First-principles data

La2C2N4ClF [Pm, no. 6] / HSE06+BSE (remark: doubtful) / binding energy Eb of the lowest-energy direct exciton: 0.806 eV / optical gap (lowest bright exciton): 4.003 eV / refractive index at 589 nm including excitonic effects: 2.187
zircon-type hafnium silicate / HSE06+BSE / binding energy Eb of the lowest-energy direct exciton: 1.024 eV / optical gap (lowest bright exciton): 6.605 eV / refractive index at 589 nm including excitonic effects: 2.018
2H-YCuO2 [P63/mmc, no. 194], (0001) in-plane biaxial strain of -4.5%, no out-of-plane cell relaxation / G0W0+BSE / binding energy Eb of the lowest-energy direct exciton: 0.706 eV / absorption edge at α = 10 μm⁻¹: 2.965 eV / reflectance at 589 nm: 20.23 % / real refractive index (589 nm): 2.635
CBrAs [R3m, no. 160], (0001) in-plane biaxial strain of -1.5%, no out-of-plane cell relaxation / HSE06+BSE / binding energy Eb of the lowest-energy direct exciton: 2.546 eV / optical gap (lowest bright exciton): 3.275 eV
KAgF2 [P63/mmc, no. 194], (11-20) in-plane biaxial strain of +3%, no out-of-plane cell relaxation / HSE06+BSE / binding energy Eb of the lowest-energy direct exciton: 1.858 eV
Si2SO3 [C2, no. 5], C2 configuration, 38% heteroatomic pairs / G0W0+BSE / binding energy Eb of the lowest-energy direct exciton: 1.560 eV / optical gap (lowest bright exciton): 6.713 eV / refractive index at 589 nm including excitonic effects: 1.703
Rb3LaBr6 [C2/m, no. 12] / HSE06+BSE (remark: doubtful) / binding energy Eb of the lowest-energy direct exciton: 1.939 eV / optical gap (lowest bright exciton): 4.333 eV / refractive index at 589 nm including excitonic effects: 1.830
TlLaIn2Cl6 [R3] / HSE06+BSE (remark: doubtful) / binding energy Eb of the lowest-energy direct exciton: 1.002 eV / optical gap (lowest bright exciton): 3.356 eV / absorption edge at α = 10 μm⁻¹: 3.414 eV / reflectance at 589 nm: 13.69 % / real refractive index (589 nm): 2.175
calcium fluoride [Fm-3m, no. 225], +3% isotropic strain within the (110) plane / HSE06+BSE / binding energy Eb of the lowest-energy direct exciton: 1.342 eV / optical gap (lowest bright exciton): 7.927 eV / refractive index at 589 nm including excitonic effects: 1.565; vs experiment: unstrained CaF2 (Fm-3m): exciton binding energy = 1 eV (single crystal, from exciton peak to conduction band bottom, spectra accuracy about 0.6 eV, X-ray emission/quantum yield spectra); unstrained CaF2 (fluorite, Fm-3m): refractive index = 1.43 (at 1000 nm)
arsenic trioxide [C2, no. 5] / HSE06+BSE / binding energy Eb of the lowest-energy direct exciton: 0.943 eV / optical gap (lowest bright exciton): 4.056 eV / refractive index at 589 nm including excitonic effects: 2.141; vs experiment: As2O3 (arsenolite, Fd-3m): refractive index = 1.75 (cubic, isotropic)
KAg2YCl6 [R-3, no. 148] / G0W0+BSE / binding energy Eb of the lowest-energy direct exciton: 1.270 eV / optical gap (lowest bright exciton): 4.868 eV / refractive index at 589 nm including excitonic effects: 1.742
magnesium cyanamide [P63/mmc, no. 194], [1-100]–[11-20] shear strain: +0.75% / HSE06+BSE / binding energy Eb of the lowest-energy direct exciton: 1.204 eV / refractive index at 589 nm including excitonic effects: 1.897
SnTeS4 [P2/m, no. 10], 2D form, 1L nanosheet / HSE06+BSE / binding energy Eb of the lowest-energy direct exciton: 0.494 eV / optical gap (lowest bright exciton): 1.323 eV
PNO [Cc], +3% biaxial strain in the (001) plane / HSE06+BSE / binding energy Eb of the lowest-energy direct exciton: 1.503 eV / optical gap (lowest bright exciton): 5.854 eV / refractive index at 589 nm including excitonic effects: 1.841
Y2SiCrO8 [I-4, no. 82], pressure: 4 GPa / HSE06+BSE / binding energy Eb of the lowest-energy direct exciton: 0.623 eV
Ba2HgO2Cl2 [C2/m, no. 12] / HSE06+BSE / binding energy Eb of the lowest-energy direct exciton: 1.629 eV / optical gap (lowest bright exciton): 4.623 eV / refractive index at 589 nm including excitonic effects: 2.008
Na2SnTeO6 [R3, no. 146], +2% strain along [0001], no Poisson relaxation / HSE06+BSE / binding energy Eb of the lowest-energy direct exciton: 0.876 eV / refractive index at 589 nm including excitonic effects: 1.903
LiAlTe2O8 [C2/m, no. 12] / HSE06+BSE / binding energy Eb of the lowest-energy direct exciton: 1.025 eV / optical gap (lowest bright exciton): 2.253 eV
SrCdF4 [Cmc21, no. 36] / HSE06+BSE / binding energy Eb of the lowest-energy direct exciton: 1.279 eV / optical gap (lowest bright exciton): 4.750 eV / refractive index at 589 nm including excitonic effects: 1.585
ScSi2TaO8 [I-4m2] / HSE06+BSE / binding energy Eb of the lowest-energy direct exciton: 0.811 eV / optical gap (lowest bright exciton): 4.811 eV / refractive index at 589 nm including excitonic effects: 2.102
BaLa2HfO6 [R3, no. 146], constrained to the SrLa2HfO6 lattice / HSE06+BSE (remark: doubtful) / binding energy Eb of the lowest-energy direct exciton: 0.676 eV / optical gap (lowest bright exciton): 5.312 eV / refractive index at 589 nm including excitonic effects: 2.136
germanium dioxide [Cc, no. 9] / HSE06+BSE / binding energy Eb of the lowest-energy direct exciton: 1.212 eV / refractive index at 589 nm including excitonic effects: 1.713; vs experiment: GeO2 (amorphous): refractive index = 1.607 (at 589 nm)
BaHfAs2O8 [C2/m, no. 12] / HSE06+BSE / binding energy Eb of the lowest-energy direct exciton: 1.441 eV / optical gap (lowest bright exciton): 4.684 eV / refractive index at 589 nm including excitonic effects: 1.812
Ba2AlNbO6 [Fm-3m], on the lattice of Ba2AlBiO6 / G0W0+BSE / binding energy Eb of the lowest-energy direct exciton: 1.047 eV / refractive index at 589 nm including excitonic effects: 2.117